DFT results

* Fd-3m PrPt2(110) contact on Pnma YF3(010): r2SCAN+rVV10 with HSE06 band edges (remark: this method failed a lab check: a barrier's change between two metals on one substrate; 4f levels left out) n-type barrier height 3.43 eV, p-type barrier height 6.89 eV
* 2H delafossite CuAlO2, conduction electrons: r2SCAN + spin-orbit coupling S (300 K, doping 1e+18 cm⁻³) -475 uV/K, S (300 K, doping 1e+19 cm⁻³) -280 uV/K, S (300 K, doping 1e+20 cm⁻³) -107 uV/K
* Cs2Pb2Cl5F (space group No. 38): r2SCAN+rVV10 energy separation between the two highest valence bands 1.18 eV
* rubidium radium iridium oxide RbRa2IrO6 (space group No. 14): HSE06 hybrid DFT theoretical VBM–CBM gap 1.13 eV
* Cm2S3 (space group No. 62): r2SCAN shifted to the HSE06 gap theoretical absorption threshold measured from the band-gap energy 0.31 eV, direct absorption edge (α = 10 μm⁻¹) 2.83 eV, α at 589 nm (direct transitions only) 4.7 per μm, maximum theoretical PV efficiency for a 0.5-micrometer-thick absorber (direct absorption only) 24.8 %
* CrPS4 (space group No. 2), evaluated at temperature T = 300 K: r2SCAN+rVV10 κL ∥ a (within one 100 nm grain) 12 W m-1 K-1, κL along b in a single 100 nm grain 0.98 W m-1 K-1, κL along c in a single 100 nm grain 1.3 W m-1 K-1
* platinum vanadium selenide Pt2VSe3 (space group No. 11): r2SCAN+rVV10 partial DOS of Pt 5d states at EF per eV and Pt atom 0.42, partial DOS of V 3d states at EF per eV and V atom 0.81, partial DOS of Se 4p states at EF per eV and Se atom 0.34
* Sc6TeO12 (space group No. 148), interstitial hydrogen atom, in the growth environment that most promotes this defect: r2SCAN with HSE06 band edges defect formation energy at the valence band maximum (q = +1) -1.88 eV, defect formation energy at the valence band maximum (q = -1) 5.77 eV
* Ca-Pt-Ag compound Ca2PtAg (space group No. 11): r2SCAN meta-GGA platinum 5d occupation number per atom 9.5, platinum 5d band centre (filled states only, Fermi level at zero) -2.74 eV, silver 4d occupation number per atom 9.9, silver 4d band centre (filled states only, Fermi level at zero) -5.24 eV
* YPTeSe3 (space group No. 2): r2SCAN+rVV10 pressure coefficient of the band gap dE_g/dP -108 meV/GPa, theoretical ∂Eg/∂(ln V) 2.50 eV, theoretical direct band gap deformation potential ∂Eg,dir/∂ln V 1.94 eV, K 23.1 GPa
* Cd-In compound Cd3In (space group No. 166): r2SCAN+rVV10 formation enthalpy 0.02 eV atom⁻¹
* La-In compound LaIn2 (space group No. 74), (001) surface, La termination above 2 In: r2SCAN meta-GGA Δz of surface La (positive away from the slab center) -0.25 Å
* thallium nickel platinum selenide Tl2Ni3PtSe6 (space group No. 164): r2SCAN meta-GGA energy above the convex hull 11 meV per atom, cohesive energy 3.68 eV atom⁻¹, density 7.72 g/cm^3, energy of formation including the spin-orbit interaction -0.408 eV atom⁻¹
* dysprosium gold antimonide Dy5Au2Sb (space group No. 140): r2SCAN meta-GGA density 10.54 g/cm^3, decomposition energy (negative if stable) 10 meV per atom, DOS at the Fermi level 0.76 per eV per atom
* Ca-La-Pd-In compound CaLaPd4In2 (space group No. 187): r2SCAN meta-GGA ε1 at 633 nm -6.8, Im(ε) at 633 nm 9.0
* silver molybdenum fluoride Ag6MoF12 (space group No. 148): r2SCAN meta-GGA partial DOS of Ag 4d states at EF per eV and Ag atom 0.55, partial DOS of Mo 4d states at EF per eV and Mo atom 1.63, partial DOS of F 2p states at EF per eV and F atom 0.17
* Mn3CrO6 (space group R-3), (11-20) surface, ending in O over Mn, from the bulk band edges: r2SCAN+U surface electron affinity χ 4.15 eV
* magnesium aluminum oxide MgAl10O16 (space group No. 160), conduction electrons: r2SCAN + spin-orbit coupling S (600 K, doping 1e+18 cm⁻³) -468 uV/K, S (600 K, doping 1e+19 cm⁻³) -273 uV/K, S (600 K, doping 1e+20 cm⁻³) -106 uV/K
* K4SnTe2Se2 (space group Pnma), at 300 K: r2SCAN+rVV10 frequency ω at which the normalized cumulative κL of 100 nm grains reaches 50% 22 1/cm, frequency ω at which the normalized cumulative κL of 100 nm grains reaches 90% 78 1/cm
* Ta2W3S5Se5 (space group No. 8), neutral sulfur-on-selenium antisite defect (site 1 of 5), 30-atom supercell, elemental reference states: r2SCAN+D3(BJ)-ATM defect formation energy -0.53 eV
* calcium scandium niobium oxide Ca2ScNbO6 (space group No. 12): HSE06 hybrid DFT theoretical smallest valence-to-conduction band separation at the same k-point 4.73 eV, theoretical SOC-corrected band gap 4.68 eV
* MgScAuCu (space group F-43m): GGA-PBEsol softest optical mode frequency at q = 0 (negative if unstable) 81.90 1/cm, λep 0.411, electron mean free path λ (300 K) 6.549 nm
* Sr-Zn compound SrZn4 (space group No. 139): r2SCAN meta-GGA absorptive part of the interband relative permittivity at 3 eV 5.0, absorptive part of the interband relative permittivity at 5 eV 4.3
* zirconium platinum silicide ZrPtSi (space group No. 62), conduction electrons: r2SCAN + spin-orbit coupling (remark: The undoped crystal's own electrons and holes change the coefficient by 10 μV/K or more up to 10²⁰ per cm³ at 300 K, up to 10²⁰ at 600 K and up to 10²¹ at 900 K, and the second set's often at heavier doping and lower temperature too. Those values hang on the overlap, and on giving electrons and holes the same relaxation time. HSE06 gives these bands no gap) maximum PF/τ at room temperature 3.3 ×10¹⁰ W/(m K² s), maximum PF/τ at 600 K 13 ×10¹⁰ W/(m K² s), maximum PF/τ at 900 K 19 ×10¹⁰ W/(m K² s)